compound	symmetry	functional	remark	result
Ir2ZnAl	No. 123	OFR2	-	unit cell volume 53.56 Å³; number of formula units Z 1
Sc4Rh3Cu	No. 123	DFT-PBEsol	-	unit cell volume (8 atoms) 130.9 Å³; volume per atom 16.36 Å³
Ta3NbW2C3	No. 156	HISS	-	unit cell volume (Z = 1) 118.3 Å³
Y2PtAg3	No. 25	DFT-r2SCAN	-	unit cell volume (Z = 1) 130.1 Å³
silicon carbide	No. 187	GFN1-xTB (tight binding)	-	unit cell volume 46.66 Å³; number of atoms in the cell 4
ordered ScSe0.5Te0.5	No. 194	DFT-PBEsol	-	unit cell volume 177.2 Å³; number of atoms in the cell 8; volume per atom 22.15 Å³
AuAg4	No. 71	DFT-r2SCAN	-	unit cell volume 173.1 Å³; number of formula units Z 2
Cd3In	Immm	DFT-PBEsol	-	unit cell volume 178.2 Å³; number of formula units Z 2
Cs4AuHCl2	No. 10	r2SCAN+rVV10	-	unit cell volume (Z = 1) 325.9 Å³
ordered In0.6Al0.4Sb	No. 119	DFT-r2SCAN	-	unit cell volume (20 atoms) 655.8 Å³
Pb2BeSTe2	I4/mmm	DFT-PBEsol	-	unit cell volume 345.6 Å³; number of formula units Z 2
ZrTa3Si4	No. 25	DFT-PBE	-	unit cell volume (8 atoms) 133.0 Å³; volume per atom 16.62 Å³
LaSbS2Br2	P21/c	SCAN	-	unit cell volume (48 atoms) 1402 Å³; volume per atom 29.20 Å³
Al4NP3	No. 160	PET-MAD-S 1.6 (machine-learned potential)	-	unit cell volume (hexagonal axes) 427.9 Å³; number of atoms in the cell 24; volume per atom 17.83 Å³
BaLa2Se3	No. 164	DFT-PBEsol	-	unit cell volume (6 atoms) 176.4 Å³
V4C2SSe	No. 187	DFT-HSE06	-	unit cell volume 92.72 Å³; number of formula units Z 1
CaSn3I8	No. 166	r2SCAN+rVV10	-	unit cell volume (hexagonal axes, Z = 3) 1461 Å³
In4Al2B2Sb3As5	No. 6	DFT-PBEsol	-	unit cell volume (Z = 1) 407.6 Å³
Mg6SSe5	No. 12	DFT-HSE06	-	unit cell volume (Z = 2) 475.5 Å³
sodium niobate	No. 161	MACE-MPA-0 (machine-learned potential)	-	unit cell volume (hexagonal axes) 378.1 Å³; number of atoms in the cell 30
scandium(III) selenide	No. 70	DFT-r2SCAN	-	unit cell volume 1946 Å³; number of formula units Z 16
CrMoSi4C6	P3m1	OFR2	-	unit cell volume 131.7 Å³; number of atoms in the cell 12
Cs3MnBr5	Cmcm	DFT-r2SCAN	-	unit cell volume (36 atoms) 1345 Å³
EuB2	No. 139	DFT-r2SCAN	not the ground state	unit cell volume (Z = 2) 102.7 Å³
ordered Zr0.5Ti0.5N	No. 123	DFT-PBEsol	-	unit cell volume 42.84 Å³; number of atoms in the cell 4
LiRh2In	No. 225	DFT-r2SCAN	-	unit cell volume 236.0 Å³; number of atoms in the cell 16
MgGa2GeP4	No. 31	DFT-r2SCAN	-	unit cell volume 338.7 Å³; number of formula units Z 2
Ca4BiSe2Cl	No. 139	DFT-r2SCAN	-	unit cell volume (16 atoms) 451.2 Å³
Zn9Se8	No. 225	DFT-PBEsol	-	unit cell volume (Z = 4) 1521 Å³
GdCu8Cd3GaGe3Te4Se12	No. 6	DFT-r2SCAN	-	unit cell volume 781.1 Å³; number of formula units Z 1
NbNi15Sn4	No. 123	DFT-r2SCAN	-	unit cell volume 248.8 Å³; number of formula units Z 1
Tm2Cr3SnGe4	No. 15	DFT-PBE	-	unit cell volume (40 atoms) 735.2 Å³